DFT results

Task: estimate the PBEsol+DMFT result for Ag5Pt2Rh in P3m1.
Answer: electronic heat capacity coefficient γ 17.848 mJ/(mol K²)

Task: estimate the PBEsol+DMFT result for PbPd3 in R-3m.
Answer: electronic heat capacity coefficient γ 1.064 mJ/(mol K²)

Task: estimate the PBEsol+DMFT result for Pt3Ru5 in C2/m.
Answer: electronic heat capacity coefficient γ 23.496 mJ/(mol K²)

Task: estimate the PBEsol+DMFT result for Lu5TiZn6 in Immm (remark: doubtful: the result may owe much to the strain of another method's geometry).
Answer: electronic heat capacity coefficient γ 41.03 mJ/(mol K²)